* CeScSi (I4/mmm): r2SCAN density of states at the Fermi energy 1.01 per eV per atom
* RaPuO4(OH)·H2O (P-1): r2SCAN cell volume per atom 13.5 Å³/atom
* BaCuSn2 (R-3m): HSE06 (remark: without LO-TO splitting) highest phonon wavenumber at q = 0 (without LO–TO splitting) 161 cm⁻¹
* CuScTe2 (C2/m): r²SCAN+rVV10 average electron effective mass 0.71 mₑ
* CaIn8 (I4/mmm): r2SCAN In 5s electron count per atom (filled states) 1.3, band center ε_5s − EF of occupied In states -4.72 eV, In 5p electron count per atom (filled states) 1.8, band center ε_5p − EF of occupied In states -3.41 eV
* AcEuS2 (P4/mmm): r²SCAN+rVV10 average partial charge on europium by Bader partitioning 1.40 e, average partial charge on actinium by Bader partitioning 1.78 e, average partial charge on sulfur by Bader partitioning -1.59 e
* Ga2Ge2Mg (P-3m1): r2SCAN density of states at the Fermi energy 0.24 per eV per atom
* Sr6YFe(BO3)6 (R-3): HSE06 calculated min. direct gap 4.00 eV